[DFT-r2SCAN] Sc5MgBi3 [P63/mcm]: Mg magnetic moment = 0.12 μB, Bi magnetic moment = -0.06 μB
[DFT-r2SCAN] W2Fe3Co [P63/mmc]: W magnetic moment = 0.08 μB, Fe magnetic moment = 2.59 μB, Co magnetic moment = 1.81 μB
[DFT-r2SCAN] WCrFeAl [F-43m]: W magnetic moment = -0.17 μB
[DFT-r2SCAN] MnCoB [Fmmm]: Co magnetic moment = 1.49 μB
[DFT-r2SCAN] Fe6CoRh [P4/mmm]: Co magnetic moment = 1.97 μB, Rh magnetic moment = 0.94 μB
[DFT-r2SCAN] VRhIrPt [Pmmm]: V magnetic moment = 0.94 μB, Rh magnetic moment = -0.17 μB, Ir magnetic moment = -0.21 μB, Pt magnetic moment = -0.05 μB
[r2SCAN+U] Li2CrTiO4 [Pnma]: Cr magnetic moment = 2.37 μB, Ti magnetic moment = -0.65 μB
[DFT-r2SCAN] Ti6PdSn [Pm-3]: Ti magnetic moment = 0.06 μB
[DFT-r2SCAN] Ca2La [Cmcm]: La magnetic moment = 0.41 μB
[r2SCAN+U] VO2 [Pnma]: V magnetic moment = 0.76 μB
[DFT-r2SCAN] MnRh4Zn3 [Pmmm]: Mn magnetic moment = 3.67 μB
[r2SCAN+rVV10] Ag3TcBr2Cl6 [C2/m]: Tc magnetic moment = 1.86 μB, Br magnetic moment = -0.09 μB
[r2SCAN+rVV10] CmSbBr6 [C2]: site-projected magnetic moment of curium = 6.74 μB
[DFT-r2SCAN] Mg2MnTi3S8 [R-3m]: Mn magnetic moment = 4.25 μB, Ti magnetic moment = 0.61 μB
[r2SCAN+rVV10] Y4CBiSb [Cmcm]: C magnetic moment = -0.05 μB
[r2SCAN+rVV10] TlMgPuCl6 [P-31c]: Pu magnetic moment = 4.71 μB
[r2SCAN+rVV10] C5H10Cl2CuN4 [P-1]: Cu magnetic moment = 0.60 μB
[r2SCAN+U] BaMn(PO4)2 [P-3]: Mn magnetic moment = 2.60 μB
[r2SCAN+U+rVV10] RbCrVI6 [P312]: Cr magnetic moment = 3.24 μB, V magnetic moment = 2.65 μB, I magnetic moment = -0.06 μB
[DFT-r2SCAN] Y3Sc3NiTe2 [P-62m]: Y magnetic moment = 0.06 μB, Sc magnetic moment = 0.12 μB, Ni magnetic moment = 0.10 μB
[r2SCAN+U] MgMnF4 [Cmmm]: Mn magnetic moment = 4.27 μB
[r2SCAN+rVV10] KCuUSe3 [Cmcm]: Cu magnetic moment = -0.05 μB, U magnetic moment = 2.01 μB
[DFT-r2SCAN] ScMgSn [Pnma]: Sc magnetic moment = 0.23 μB
[r2SCAN+U+rVV10] C2H12F4N2O2V [P21]: V magnetic moment = 0.74 μB
[r2SCAN+rVV10] K4La3CeS8 [R-3m]: Ce magnetic moment = 0.99 μB
[DFT-r2SCAN] Sc4CoPt3 [I4/mmm]: Sc magnetic moment = -0.06 μB, Co magnetic moment = 1.66 μB
[r2SCAN+rVV10] Tl3MnSb2Te6 [C2/m]: Mn magnetic moment = 4.30 μB
[r2SCAN+U] CsInNpCl6 [P312]: Np magnetic moment = 2.89 μB
[r2SCAN+U] NaCrHf2F11 [P-1]: Cr magnetic moment = 3.13 μB
[DFT-r2SCAN] Eu(OH)2·H2O [P21/m]: Eu magnetic moment = 6.76 μB
[r2SCAN+rVV10] Tl3Ce2NpSe6 [C2/m]: Ce magnetic moment = 1.03 μB, Np magnetic moment = 3.69 μB
[r2SCAN+U] Li3VF6 [Pna21]: V magnetic moment = 1.53 μB